Computed values

Formula  Space group  System  Functional  Remark  Result
iron telluride (FeTe)  P6_3/mmc, #194  at the lattice parameters of PdTe  HISS  -  magnetic moment per atom 1.01 Bohr magnetons per atom
calcium copper antimonide (CaCu6Sb2)  P4/mmm, #123  -  DFT (r2SCAN)  -  absorption cross section per unit volume of a small sphere in water from 400 to 700 nm 21 μm²/μm³; absorption cross section per unit volume of a small sphere in water from 700 to 1350 nm 8.2 μm²/μm³
lithium scandium sulfide (Li3Sc5S8)  R-3m, #166  -  DFT (r2SCAN)  -  theoretical density 2.96 g/cc; energy above the convex hull of competing phases -5 meV per atom; cohesion energy 5.10 eV/atom; DOS at EF 0.25 per eV per atom
NbMoFe4  F-43m  -  r2SCAN + spin-orbit coupling  -  orbital moment μL of Nb for spins parallel to the a axis -0.002 Bohr magnetons; orbital moment μL of Mo for spins parallel to the a axis -0.021 Bohr magnetons; orbital moment μL of Fe for spins parallel to the a axis 0.037 Bohr magnetons
mercury neptunium oxide (HgNpO4)  Immm, #71  -  r2SCAN+U  -  magnetic moment per atom 0.00 Bohr magnetons per atom
CSb2Ti4  Pbam, #55  -  DFT (r2SCAN)  -  principal component of the electric field gradient at the carbon site -1.14 ×10²¹ V/m²; electric field gradient asymmetry η at the carbon nucleus 0.12; principal component of the electric field gradient at the antimony site -12.7 ×10²¹ V/m²; electric field gradient asymmetry η at the antimony nucleus 0.35; magnitude of e²qQ/h at the Sb site 166 MHz; Sb NQR frequency ν_NQR (highest line) 48.7 MHz
monoclinic MoO2  P21/c  (011) surface, slab: large  RPBE  -  H adsorption energy (RPBE) -0.70 eV
Ag2SO3  P21/c  C on O's site, site 4e at 0.35 0.22 0.78, in the growth that favours it most  r2SCAN with HSE06 band edges  further charges may be stable  defect formation enthalpy with the Fermi energy at midgap 3.73 eV
Mg3Y3PdGa2  P31m  -  LAK  -  density of states within about 0.4 eV of the Fermi energy 0.659 states/eV per atom
scandium aluminum nitride (ScAlN2)  P-3m1, #164  -  DFT (r2SCAN)  -  Voigt–Reuss–Hill shear modulus 171.6 GPa; VRH-averaged elastic modulus E 414.6 GPa; elastic modulus C11 479.1 GPa; elastic modulus C12 134.7 GPa; elastic modulus C13 86.19 GPa
tantalum aluminum gallium germanide (Ta8AlGaGe2)  P422, #89  (001)-plane biaxial strain: +2.4%  DFT (PBEsol)  -  density of states within about 0.4 eV of the Fermi energy 0.624 states/eV per atom; total energy per atom referenced to zero strain 22.17 meV per atom; mean in-plane stress σ∥ (positive = tensile) 8.781 GPa
Sc-Pd-Cu-Ag compound Sc4Pd2CuAg  R-3m, #166  -  DFT (r2SCAN)  -  Sc–Cu nearest-neighbor distance 2.79 Å; Sc–Pd nearest-neighbor distance 2.81 Å; Sc–Ag nearest-neighbor distance 2.89 Å